{"formula": "NiAl2O4", "sg": "P4122", "case": "(110) surface, ending in Al over 2 O, from the bulk band edges", "xc": "DFT-HSE06", "surface ionization potential [eV]": 6.69}
{"formula": "GeAs", "sg": "C2/m", "case": "(201) surface", "xc": "DFT-r2SCAN", "surface ionization potential [eV]": 5.45}
{"formula": "Ag2FeGeSe4", "sg": "No. 31", "case": "(010) surface, terminated by Ag2Se2 over FeGeSe, from the bulk band edges", "xc": "DFT-HSE06", "surface ionization potential [eV]": 5.70}
{"formula": "WTe2", "case": "sheet", "xc": "DFT-HSE06", "ionization potential [eV]": 5.08}
{"formula": "Sr2GaNbO6", "sg": "I4/m", "case": "(001) surface, ending in GaNbO4 over Sr2O2, from the bulk band edges", "xc": "DFT-r2SCAN", "surface ionization potential [eV]": 6.46}
{"formula": "InAlN2", "sg": "Pna21", "case": "(010) surface, 6.6 Å film", "xc": "AM05", "surface ionization potential [eV]": 5.33}
{"formula": "Tl2Cd5Te8", "sg": "No. 119", "case": "(112) surface", "xc": "r2SCAN+rVV10", "surface ionization potential [eV]": 5.23}
{"formula": "Na6(PO4)2·H2O", "sg": "No. 15", "case": "(110) surface, terminated by a half-occupied layer of O over a half-occupied layer of O and H, from the bulk band edges", "xc": "DFT-r2SCAN", "surface ionization potential [eV]": 6.49}
{"formula": "Tl4SeI2", "sg": "Pbam", "case": "(110) surface", "xc": "r2SCAN+rVV10", "surface ionization potential [eV]": 5.14}
{"formula": "orthorhombic calcium zirconate", "sg": "No. 62", "case": "(201) surface", "xc": "DFT-r2SCAN", "surface ionization potential [eV]": 4.21}
{"formula": "MgCd7Te8", "sg": "F-43m", "case": "(110) surface, ending in MgCd3Te4 over Cd4Te4, from the bulk band edges", "xc": "DFT-HSE06", "surface ionization potential [eV]": 5.82}
{"formula": "Ba4P2O", "sg": "No. 64", "case": "(110) surface, 16.2 Å thick film", "xc": "DFT-HSE06", "surface ionization potential [eV]": 2.81}